Compound & Space group & System & Functional & Remark & Result \\
\hline
FeSi0.233Rh0.767 & Pm-3m & random alloy & r²SCAN & The cell didn't keep the structure that is given, since its atoms moved up to 1.5 Å from their sites and it was strained by 24%, so its values are those of a distorted form & average sphere-integrated spin moment magnitude per Fe atom 3.05 μ_B; average sphere-integrated spin moment magnitude per Rh atom 0.86 μ_B; average sphere-integrated spin moment magnitude per Si atom 0.08 μ_B \\
Sr2V0.625Sn0.375O4 & I4/mmm, no. 139 & random solid solution & r2SCAN+U & - & average sphere-integrated spin moment magnitude per V atom 0.78 μ_B \\
Rh0.083Ga1.917Se3 & Cc, no. 9 & random solid solution & r²SCAN & - & average sphere-integrated spin moment magnitude per Rh atom 0.97 μ_B \\
SrRuAsO6 & P-31m, no. 162 & random solid solution & r²SCAN & - & average sphere-integrated spin moment magnitude per Ru atom 1.47 μ_B \\
Ba2Ta11Nb4O32 & R-3, no. 148 & random solid solution & r²SCAN & - & average sphere-integrated spin moment magnitude per Nb atom 0.10 μ_B \\
Sr2V0.5Cr0.5O4 & I4/mmm, no. 139 & random solid solution & r2SCAN+U & - & average sphere-integrated spin moment magnitude per Cr atom 2.18 μ_B; average sphere-integrated spin moment magnitude per V atom 0.16 μ_B \\
Cu0.125Ga0.875N & P6_3mc, no. 186 & random solid solution & r²SCAN & - & average sphere-integrated spin moment magnitude per Cu atom 0.56 μ_B; average sphere-integrated spin moment magnitude per N atom 0.09 μ_B \\
Nb0.267Fe0.733B & Cmcm, no. 63 & random solid solution & r²SCAN & - & average sphere-integrated spin moment magnitude per Fe atom 2.29 μ_B \\
NiMn0.25Cu0.75F6 & R-3 & random alloy & r2SCAN+U & - & average sphere-integrated spin moment magnitude per Ni atom 2.03 μ_B; average sphere-integrated spin moment magnitude per Cu atom 1.16 μ_B; average sphere-integrated spin moment magnitude per Mn atom 2.54 μ_B \\
CaRh0.75Zr0.25O3 & Pnma, no. 62 & random solid solution & r²SCAN & - & average sphere-integrated spin moment magnitude per Rh atom 0.50 μ_B; average sphere-integrated spin moment magnitude per O atom 0.09 μ_B \\
ScAl0.267Mg0.733 & Pm-3m, no. 221 & random solid solution & r²SCAN & - & average sphere-integrated spin moment magnitude per Sc atom 0.12 μ_B \\